{"formula": "CaPaBi2", "sg": "#166", "xc": "r²SCAN", "remark": "the magnetic order is undecided", "net spin moment [μB per atom]": 0.00}
{"formula": "TiRuAl5", "sg": "#123", "case": "-2% (001) biaxial strain", "xc": "LAK", "density of electronic states g(E) within roughly 0.2 eV on either side of the Fermi level [states/eV per atom]": 0.343}
{"formula": "Cu2SiSe3", "sg": "#9", "xc": "r²SCAN", "(∂Eg/∂T)_V at room temperature [meV/K]": -0.13, "explicit (electron-phonon) part of the zero-point shift of Eg [meV]": -37, "vibrational correction to the static bandgap at room temperature without lattice expansion [meV]": -58}
{"formula": "TlSbF6 (thallium hexafluoroantimonate)", "sg": "#148", "xc": "DD-RSH-CAM", "calculated minimum direct band gap [eV]": 8.035}
{"formula": "C12H13NOS", "sg": "P21", "xc": "r2SCAN+rVV10", "E_hull [meV/atom]": 144, "cohesive energy per atom [eV atom⁻¹]": 4.90, "ρ [g/cc]": 1.39}
{"formula": "Hf4CP2N", "sg": "#164", "xc": "r²SCAN", "unscreened Drude plasma energy [eV]": 3.93, "lowest of the three principal unscreened plasma energies [eV]": 2.54, "first (lowest) plasmon energy [eV]": 20.37, "αs (opaque sample) [%]": 48, "daylight transmission at 10 nm thickness [%]": 28, "spectral width of the hyperbolic regime [eV]": 0.08}
{"formula": "Mg3BN3 (magnesium boron nitride)", "sg": "#123", "case": "-1.2% axial strain in the [110] direction", "xc": "HSE06", "calculated band gap [eV]": 1.30}
{"formula": "Cs2TeO3 (cesium tellurite)", "sg": "#150", "xc": "r²SCAN", "remark": "signs depend on the cell's orientation", "SHG tensor component d11 [pm/V]": 1.63}
{"formula": "Pd12Sn3Ge", "sg": "#123", "xc": "r²SCAN", "density of states at the Fermi level [per eV per atom]": 0.22}
{"formula": "CaNi5Si3", "sg": "Cmcm", "xc": "r²SCAN", "spectral width of the hyperbolic regime [eV]": 0.00, "⟨ε2^inter⟩ (800–2500 nm)": 39}
{"formula": "Rb3PtH5", "sg": "#127", "xc": "r²SCAN", "K0 [GPa]": 17}
{"formula": "Cd2SnGeAs4", "sg": "#82", "xc": "r2SCAN+rVV10", "remark": "may be too low, without LO-TO splitting", "maximum phonon wavenumber [cm-1]": 265}
{"formula": "Al7BN8", "sg": "#8", "xc": "HSE06", "average volume per atom [Å3/atom]": 9.8}
{"formula": "CdGa4P4S", "sg": "#160", "case": "C_{P} defect, 3a site, fractional coordinates 0, 0, 0.25, growth limit where the defect forms most readily", "xc": "r2SCAN with HSE06 band edges", "defect formation energy at the valence band maximum (q = 0) [eV]": 2.16, "defect formation energy at the valence band maximum (q = -1) [eV]": 2.22}
{"formula": "Rb2KAg3As2", "sg": "R-3m", "xc": "r2SCAN+rVV10", "K NQCC (absolute value) [MHz]": 1.05, "highest K NQR frequency [MHz]": 0.525, "electric field gradient (EFG) Vzz at silver nuclei [×10²¹ V/m²]": -19.5, "ηQ(Ag)": 0.21, "electric field gradient (EFG) Vzz at arsenic nuclei [×10²¹ V/m²]": 3.64, "ηQ(As)": 0.00}
{"formula": "TlWOCl4", "sg": "#12", "xc": "r2SCAN+U+rVV10", "electron effective mass along b [m0]": 0.58, "electron effective mass along [100] [m0]": 11}
{"formula": "1L arsenene supported on Cu3Au (111)", "xc": "r2SCAN+rVV10", "unrelaxed W_sep [J/m²]": 1.119, "interlayer distance [Å]": 2.335, "contact work function [eV]": 4.917, "sheet-induced vacuum level shift [eV]": -0.561}
{"formula": "CoIr2Ga4", "sg": "#166", "xc": "r²SCAN", "unscreened Drude plasma energy [eV]": 5.37, "lowest of the three principal unscreened plasma energies [eV]": 3.89, "first (lowest) plasmon energy [eV]": 19.49, "plasmonic FOM (−Re ε/Im ε) at 633 nm": 0.37, "αs (opaque sample) [%]": 37, "daylight transmission at 10 nm thickness [%]": 31}
{"formula": "BaSrCuZn", "sg": "#160", "xc": "r2SCAN+rVV10", "colour parameter L*": 86, "colour parameter a*": 0.00, "b* (CIELAB color)": 5, "C* value in CIELAB color space": 5}
{"formula": "LiZn2GaS4", "sg": "#31", "case": "P_{S} defect", "xc": "the study of a defect (r2SCAN+rVV10, along one configuration coordinate)", "room-temperature spectral width of the acceptor emission [eV]": 0.42, "defect Huang-Rhys factor S": 16.2}
{"formula": "RbSi (rubidium silicide)", "sg": "#218", "xc": "r²SCAN", "4p-projected electron count per Rb site in the occupied bands": 6.0, "centroid of the occupied Rb 4p PDOS (E_VBM = 0) [eV]": -12.15, "3p-projected electron count per Si site in the occupied bands": 3.1, "centroid of the occupied Si 3p PDOS (E_VBM = 0) [eV]": -1.66}
{"formula": "CaIrO3 (calcium iridate)", "sg": "#182", "case": "pressure: 4 GPa", "xc": "PBEsol", "density of electronic states g(E) within roughly 0.2 eV on either side of the Fermi level [states/eV per atom]": 0.526}
{"formula": "SrInF5", "sg": "#15", "xc": "r²SCAN", "elastic constant C44 [GPa]": 37.3, "elastic constant C55 [GPa]": 64.1, "elastic constant C66 [GPa]": 32.5, "elastic constant C15 [GPa]": 5.5, "elastic constant C25 [GPa]": 16.9, "elastic constant C35 [GPa]": 3.1}
{"formula": "Hf2Pt2InSb (001) surface", "sg": "#122", "case": "top layer half a layer of Pt, then Hf2InSb", "xc": "r²SCAN", "isotropic surface stress f (tensile positive) [N/m]": 1.3}
{"formula": "Sr2Pd4Ga3Al", "sg": "#115", "xc": "r²SCAN", "ħω_p [eV]": 4.9, "r.m.s. band velocity at the Fermi level [×10⁶ m/s]": 0.61, "spin-summed density of states at the Fermi energy [per eV per atom]": 0.50, "electron-phonon interaction constant λel-ph": 0.58, "transport e-ph coupling strength (λtr)": 0.60, "phonon energy at 50% of the integrated transport EPC strength λtr [meV]": 8.1}
{"formula": "WFeP8", "sg": "#163", "xc": "r²SCAN", "density of states at the Fermi level [per eV per atom]": 0.16}
{"formula": "Hf2PtS6", "sg": "P-3m1", "case": "+1% uniaxial strain along [11-20]", "xc": "HSE06+D3", "⟨ε⊥⟩ [%]": -0.211}
{"formula": "CrW2", "sg": "#12", "xc": "PET-OMat-S (machine-learned potential)", "average volume per atom [Å3/atom]": 14.8}
{"formula": "RuTa on top of amorphous SiO2", "xc": "r2SCAN with HSE06 band edges", "remark": "a learned potential made the glass; doubtful", "p-type barrier height [eV]": 5.096}
{"formula": "Fe5Co (10-10) surface", "sg": "#164", "case": "top layer 2 Fe, then FeCo", "xc": "r²SCAN", "E_vac − EF [eV]": 4.04}
{"formula": "MoO2(TeO3)", "sg": "#14", "xc": "r2SCAN+rVV10", "elastic constant C46 [GPa]": 3.8}
{"formula": "GaTeCl", "sg": "#58", "xc": "r2SCAN+rVV10", "rms vibrational amplitude of gallium along a single axis at T = 298 K [Å]": 0.117, "rms vibrational amplitude of tellurium along a single axis at T = 298 K [Å]": 0.112, "rms vibrational amplitude of chlorine along a single axis at T = 298 K [Å]": 0.158}